Simulation summary

With r²SCAN, we obtain for Hg₃Zr₅ (space group #140) a B_0 of 114 GPa.

Calculations on NiZnGa2 (space group Cmcm) with r²SCAN yield a B_0 of 106 GPa.

Calculations on Li2CoSiO4 (space group Pna21) with r2SCAN+U yield a B_0 of 97 GPa.

Calculations on rock-salt barium monoxide (space group #225) with GGA-PBE yield a B_0 of 69 GPa. Experimentally, BaO (Fm-3m) has a bulk modulus of 74.06 GPa (298 K, isothermal).